Computed values

Task: estimate the r2SCAN+rVV10 result for rhombohedral gallium rhodium oxide (Ga3RhO6) (space group R3, #146).
Answer: unit cell volume (hexagonal axes) 295.2 Å³ and number of formula units Z 3